Simulation summary

Calculations on UNi$_2$Si$_2$ (space group I4/mmm) with r2SCAN yield a U 6d orbital occupancy per atom of 3.0, an E$_F$-referenced center of mass of the occupied U 6d partial DOS of -3.40 eV, a U 5f orbital occupancy per atom of 2.8, an E$_F$-referenced center of mass of the occupied U 5f partial DOS of -0.93 eV, a Ni 3d orbital occupancy per atom of 8.8 and an E$_F$-referenced center of mass of the occupied Ni 3d partial DOS of -2.44 eV. Calculations on dibismuth tetroxide (space group C2/c) with r²SCAN with HSE06 band edges yield a Fermi-level limit for hole doping measured upward from the top of the valence band of 0.86 eV and an n-type Fermi-level limit below the conduction band edge of -0.07 eV. With HSE06, we obtain for GaNb$_4$Te$_8$ (space group R3m) a calculated E$_g$^dir of 0.84 eV. With r2SCAN, we obtain for ZrNi$_2$Rh (space group Cmcm) a formation energy of -0.54 eV/atom. With r²SCAN+rVV10, we obtain for CsKGa2I8 (space group R-3) a d$_{NN}$(Ga–I) of 2.55 Å, a d$_{NN}$(K–I) of 3.49 Å and a d$_{NN}$(Cs–I) of 4.04 Å. Calculations on Mg$_6$ZrO$_8$ (space group Fm$\bar{3}$m) with HSE06 yield a calculated E$_g$^dir of 6.27 eV and a bandgap calculated with spin–orbit coupling (SOC) of 6.20 eV. Calculations on a complex of a magnesium substitutional on silicon and a hydrogen interstitial defect in β-trisilicon tetranitride (space group P6$_3$/m) with r2SCAN yield a metastable charge-state transition level (−/2−) referenced to the VBM of 4.91 eV and a metastable charge-state transition level (2−/3−) referenced to the VBM of 3.07 eV. With r2SCAN, we obtain for ordered VW$_{0.5}$Mo$_{0.5}$ (space group Fm$\bar{3}$m) an intensity reflection coefficient at 450 nm of 57 %, an intensity reflection coefficient at 550 nm of 58 %, an intensity reflection coefficient at 633 nm of 58 % and an intensity reflection coefficient at 650 nm of 58 %. With r2SCAN, we obtain for ZrNi$_2$Si$_2$ on top of F-terminated diamond(100) a γ$_{int}$ of -1.99 J/m^2. Calculations on Sc3Zr8 (space group C2/m) with r2SCAN yield an absorptive part of the interband relative permittivity at 3 eV of 15 and an absorptive part of the interband relative permittivity at 5 eV of 6.2. Calculations on K$_6$PuO$_6$ (space group R$\bar{3}$) with r2SCAN yield a shear elastic modulus of 18.1 GPa, a modulus of elasticity of 44.2 GPa, a Poisson's ratio ν of 0.22, a mass per unit volume of 3.92 g/cm³, a bulk modulus (K) of 20.5 GPa and a universal anisotropic index of 3.8. With r²SCAN shifted to the HSE06 gap, we obtain for Ba3Sc2AmO9 (space group P-3m1) a refractive index for 589 nm light polarised normal to the c axis of 2.34 and a RI at 589 nm (along c) of 2.33.